First-principles data

calcium difluoride (CaF2) (Pnnm) by DFT-PBEsol -> cell volume V (6 atoms) 94.08 Å³, volume per atom 15.68 Å³
Nb3Ga2 (P4/mbm) by DFT (r2SCAN) -> unit cell volume 167.4 Å³, number of atoms in the cell 10, volume per atom 16.74 Å³
titanium orthosilicate (TiSiO4) (P6_3mc) by hybrid DFT (HSE06) -> conventional cell volume (Z = 2) 243.7 Å³
MgLaCuP2 (P3m1) by hybrid DFT (HSE06) -> unit cell volume 103.2 Å³, number of atoms in the cell 5
Ba2FeO3Br (P4/nmm) by r2SCAN+U+rVV10 -> unit-cell volume (14 atoms) 260.1 Å³
Y3AgAl3Ge2 (P-62m) by hybrid DFT (HSE06) -> unit cell volume 183.4 Å³, number of formula units Z 1, volume per atom 20.38 Å³
BaCuSn2 (Cmcm) by r2SCAN+rVV10 -> cell volume V 430.2 Å³, number of formula units Z 4
Cs3Ru2Cl9 (P6_3/mmc) by r2SCAN+rVV10 -> unit cell volume (28 atoms) 773.9 Å³